DFT results

HoNiSn2 (Pnma) was studied in DFT-r2SCAN, where its formation energy per atom equals -0.59 eV atom⁻¹.
Within DFT-r2SCAN, Cs2PbHgO4 (C2) is found to have a formation energy per atom of -1.08 eV atom⁻¹.
MgCdCa2O4 (R3m) was studied in r2SCAN+rVV10 (remark: doubtful: it includes the strain energy of another functional's geometry), where its formation energy per atom equals -2.45 eV atom⁻¹.
CH6CdI3N3 (P21/c) was studied in r2SCAN+rVV10, where its formation energy per atom equals -0.44 eV atom⁻¹.